DFT results

formula  space group  functional  remark  result
La6FeCu2  P21/c  r2SCAN  -  total spin moment 0.00 μB/formula unit
MgScAlO4  Imma  r2SCAN  -  M<sub>tot</sub> 0.00 μB per formula unit
CrNbO<sub>5</sub>  P4/n  r2SCAN+U+rVV10  -  total spin moment 1.00 μB per formula unit
Rh5Pd2Pt5  C2/m  r2SCAN  -  total magnetic moment 6.86 μB per formula unit
MoB4  P63/mmc  r2SCAN  -  total magnetic moment 0.00 μB per formula unit
CoCuAg8  Cmmm  r2SCAN+rVV10  not the ground state  magnetic moment 1.96 μB per formula unit
Pt<sub>2</sub>BeZn  P4/mmm  PBE  -  magnetic moment 0.00 μB/formula unit
YCo12B6  R-3m  r2SCAN  -  net magnetic moment 9.60 μB/formula unit